First-principles data

intermetallic Mg2Ni2Cu [No. 127] / DFT-r2SCAN / optical dielectric constant (real part, 633 nm): -0.83 / imaginary dielectric function ε2(633 nm): 21
CuCd2ScTe4 [Aem2] / DFT-r2SCAN / theoretical Eg: 1.2 eV
intermetallic CoIr2Ga4 [No. 166] / DFT-r2SCAN / Vzz(Co): 0.26 ×10²¹ V/m² / η of the EFG at Co: 0.00 / magnitude of the Co quadrupole coupling constant: 2.59 MHz / highest-frequency Co NQR line: 0.555 MHz
intermetallic Ni2IrZn3 [No. 164] / DFT-r2SCAN / optical dielectric constant (real part, 633 nm): -6.4 / imaginary dielectric function ε2(633 nm): 19
Cs2Pb2UTe6 [C2/m] / r2SCAN shifted to the HSE06 gap with spin–orbit coupling / long-wavelength refractive index: 2.88 / high-frequency dielectric constant ε∞: 8.31 / refractive index at 589 nm: 3.22 / optical anisotropy Δn in the long-wavelength limit: 0.582 / birefringence at a wavelength of 589 nm: 0.625 / energy at which direct absorption first reaches 1 per micrometre: 1.32 eV
barium gallium germanide Ba3GaGe3 [No. 44] / DFT-r2SCAN / formation energy per atom: -0.7 eV atom⁻¹
intermetallic BaAgCd2 [No. 63] / DFT-r2SCAN / reflectance dip wavelength: 560 nm / R_min at the reflectivity dip: 55 %
La5Co2Ge [Fmmm] / r2SCAN+rVV10 / density of states N(E) averaged over approximately EF ± 0.4 eV: 0.862 states/eV per atom